DFT results

formula  space group  system  method  remark  result
tetragonal rhodium dioxide (RhO<sub>2</sub>)  I4/m, tetragonal  -  PBEsol, from the Fermi surface  -  average plasma frequency ω<sub>p</sub> 0.99 eV
monoclinic Cd<sub>2</sub>ZnSe<sub>3</sub>  Cc, monoclinic  -  the study of doping limits (r²SCAN+rVV10, against HSE06's band edges)  -  n-type dopability limit below the conduction-band minimum (CBM) -0.63 eV; p-type doping limit relative to the valence band maximum -0.25 eV
LaPdTl  P-62m  -  r2SCAN meta-GGA  -  unscreened free-electron (Drude) plasma energy 3.24 eV; minimum Drude plasma frequency over polarization directions 2.79 eV; lowest plasmon frequency 10.60 eV; −ε′/ε″ (633 nm) 0.18; solar absorptance α<sub>s</sub> (opaque) 44 %; daylight transmittance of a 10 nm film 29 %
SrNiRhGe2  P4/nmm  -  r2SCAN meta-GGA  -  interband ε<sub>2</sub> at 0.5 eV 43; interband ε<sub>2</sub> at 0.75 eV 48; interband ε<sub>2</sub> at 1 eV 31; interband ε<sub>2</sub> at 1.25 eV 37; interband ε<sub>2</sub> at 1.5 eV 23; interband ε<sub>2</sub> at 2 eV 14
hexagonal ScZrS<sub>3</sub>  P-6c2, hexagonal  -  r2SCAN meta-GGA  -  partial DOS of Sc 3d states at E<sub>F</sub> per eV and Sc atom 0.43; partial DOS of Zr 4d states at E<sub>F</sub> per eV and Zr atom 0.43; partial DOS of S 3p states at E<sub>F</sub> per eV and S atom 0.068
trigonal HfZrSnSe<sub>6</sub>  P312, trigonal  -0.5% (0001) biaxial strain  rVV10  -  strain energy E<sub>s</sub> 0.466 meV/atom; average in-plane normal stress (+ tensile, − compressive) -0.565 GPa
monoclinic BaAg<sub>2</sub>SiSe<sub>2</sub>S<sub>2</sub>  C2, monoclinic  -  r²SCAN+rVV10  -  elastic constant C<sub>44</sub> 22.8 GPa; elastic constant C<sub>55</sub> 13.2 GPa; elastic constant C<sub>66</sub> 22.3 GPa; elastic constant C<sub>15</sub> 1.5 GPa; elastic constant C<sub>25</sub> -5.3 GPa; elastic constant C<sub>35</sub> -1.7 GPa
spinel MgIn2O4  Fd-3m  -  r2SCAN meta-GGA  -  pressure coefficient of the band gap dE_g/dP 35.6 meV/GPa; calculated hydrostatic deformation potential of the gap (dE_g/dlnV) -5.27 eV; calculated dE_g^dir/d ln V -5.27 eV; K 148 GPa
tetragonal Ti<sub>5</sub>Pt<sub>3</sub>  P-4m2, tetragonal  -  WC  doubtful: it includes the strain energy of another functional's geometry  formation enthalpy -0.81 eV atom⁻¹
monoclinic Pb<sub>2</sub>UTeO<sub>8</sub>  P2<sub>1</sub>/c, monoclinic  temp. 300 K  r2SCAN meta-GGA  -  phononic part of the thermal conductivity 2.2 W/m·K; isotopically pure lattice thermal conductivity 2.2 W/m·K; κ<sub>lat</sub> (grain size 100 nm) 1.8 W/m·K; lattice thermal diffusivity 1.0 mm²/s; isochoric heat capacity Cv 2.23 MJ/(m³ K); anharmonic linewidth/frequency (heat-capacity-weighted, %) 2.6
rhombohedral YCuO<sub>3</sub>  R-3c, rhombohedral  -  r2SCAN meta-GGA  -  formation enthalpy -2.25 eV atom⁻¹
orthorhombic Mg<sub>5</sub>Rh<sub>6</sub>Ge  Immm, orthorhombic  -  r2SCAN meta-GGA  -  (ρλ)_max (worst transport axis) 12.1 ×10⁻¹⁶ Ω m²
Pb2CdSnTe4  P4mm  P4mm order with 29% unlike pairs  r2SCAN meta-GGA  -  average volume per atom 32.7 Å^3/atom
tetragonal LaRh<sub>2</sub>GaSi  P4/nmm, tetragonal  -  r2SCAN meta-GGA  -  absorption cross section per unit volume of a small sphere in water from 400 to 700 nm 17 μm²/μm³; absorption cross section per unit volume of a small sphere in water from 700 to 1350 nm 6.3 μm²/μm³
tetragonal Ba<sub>2</sub>CaPd<sub>3</sub>Bi<sub>4</sub>  P-4m2, tetragonal  neutral missing Bi atom (v<sub>Bi</sub>) (site 3 of 3), supercell size: 30 atoms, reference: pure elements  DFT-LDA  doubtful: it includes the strain energy of another functional's geometry  E<sub>f</sub> 2.17 eV
rhombohedral copper(I) nitrate (CuNO<sub>3</sub>)  R-3c, rhombohedral  -  r2SCAN meta-GGA  -  absolute value of the nuclear quadrupole coupling constant of nitrogen 2.63 MHz; N NQR frequency ν<sub>NQR</sub> (highest line) 1.97 MHz; EFG V<sub>zz</sub> (O) 21.8 ×10²¹ V/m²; asymmetry parameter of the electric field gradient at O 0.75; absolute value of the nuclear quadrupole coupling constant of oxygen 13.5 MHz; O NQR frequency ν<sub>NQR</sub> (highest line) 3.72 MHz
monoclinic C<sub>8</sub>H<sub>2</sub>O<sub>4</sub>Br<sub>4</sub>  C2/m, monoclinic  -  r²SCAN+rVV10  -  n(Br 4p) per atom summed over filled states 5.0; mean energy of the filled bromine 4p states measured from the valence band edge -2.30 eV
orthorhombic Ba<sub>4</sub>Nb<sub>14</sub>O<sub>23</sub>  Cmmm, orthorhombic  -  r2SCAN meta-GGA  -  partial DOS of Ba 5d states at E<sub>F</sub> per eV and Ba atom 0.031; partial DOS of Nb 4d states at E<sub>F</sub> per eV and Nb atom 0.60; partial DOS of O 2p states at E<sub>F</sub> per eV and O atom 0.047
monoclinic ZrSn<sub>3</sub>O<sub>8</sub>  P2/c, monoclinic  -  HSE06 hybrid DFT  -  calculated direct gap E<sub>g</sub>^dir 3.96 eV
tetragonal SrLa<sub>2</sub>O<sub>4</sub>  I-42d, tetragonal  -  HSE06 hybrid DFT  -  calculated direct gap E<sub>g</sub>^dir 5.43 eV
orthorhombic BaY<sub>3</sub>Ru  Pmma, orthorhombic  -  r2SCAN meta-GGA  -  cell parameter a 6.238 Å; unit-cell edge length b 7.991 Å; lattice parameter c 6.765 Å; density ρ 4.975 g cm⁻³; mean nearest-neighbour distance 2.955 Å; minimum interatomic distance 2.707 Å
tetragonal SrZnSi<sub>3</sub>  I4mm, tetragonal  -  r2SCAN meta-GGA  -  DOS near E<sub>F</sub> (about ±0.2 eV) 0.279 states/eV per atom; Drude ħω_p (rms average over x, y and z) 6.519 eV; bare in-plane plasma frequency ω<sub>p</sub>,ab 7.820 eV; free-carrier plasma energy in the c direction 2.284 eV; orientationally averaged ρλ figure of merit 12.95 10⁻¹⁶ Ω m²; resistivity–mean free path product in the basal plane 9.242 10⁻¹⁶ Ω m²
Ba3La3Ti4NbO18  R3m  -  r2SCAN meta-GGA  -  average volume per atom 12.9 Å^3/atom
tetragonal PdZn<sub>8</sub>  I4/mmm, tetragonal  -  r2SCAN meta-GGA  -  elastic constant C<sub>11</sub> 168 GPa; elastic constant C<sub>12</sub> 69.6 GPa; elastic constant C<sub>13</sub> 97.3 GPa; elastic constant C<sub>33</sub> 145 GPa; elastic constant C<sub>44</sub> 47.9 GPa; elastic constant C<sub>66</sub> 29.1 GPa